First-principles data

compound	symmetry	theory	result
Hf4N4Zr	I4/m	DFT (r2SCAN)	N_5d(EF) of Hf in states/(eV·Hf atom) 0.51; N_4d(EF) of Zr in states/(eV·Zr atom) 0.99; N_2p(EF) of N in states/(eV·N atom) 0.12
Co2EuSi2	I4/mmm	DFT (r2SCAN)	N_5d(EF) of Eu in states/(eV·Eu atom) 0.35; N_4f(EF) of Eu in states/(eV·Eu atom) 1.53; N_3d(EF) of Co in states/(eV·Co atom) 0.47; N_3p(EF) of Si in states/(eV·Si atom) 0.19
B2Co5Hf	Immm	DFT (r2SCAN)	N_5d(EF) of Hf in states/(eV·Hf atom) 0.41; N_3d(EF) of Co in states/(eV·Co atom) 0.75; N_2p(EF) of B in states/(eV·B atom) 0.15
CrV2W	F-43m	DFT (r2SCAN)	N_3d(EF) of V in states/(eV·V atom) 1.12; N_5d(EF) of W in states/(eV·W atom) 0.40; N_3d(EF) of Cr in states/(eV·Cr atom) 0.76